{"compound": "layered perovskite lanthanum dititanate", "space_group": "No. 4", "system": "temperature: 300 K", "method": "r²SCAN", "κph [W/mK]": 1.9, "kL (no isotope scattering) [W/mK]": 1.9, "phonon thermal conductivity for a grain size of 100 nm [W/mK]": 1.7, "thermal diffusivity of the lattice [mm²/s]": 0.74, "isochoric heat capacity Cv [MJ/(m³ K)]": 2.55, "heat-capacity-weighted anharmonic linewidth (% of frequency)": 3.7}
{"compound": "Bi1 Mn2 O5", "space_group": "No. 55", "system": "temperature: 300 K", "method": "r2SCAN+U", "a-axis lattice thermal conductivity [W/mK]": 4.5, "κL along b [W/mK]": 5.9, "LTC along the c-axis [W/mK]": 5.9}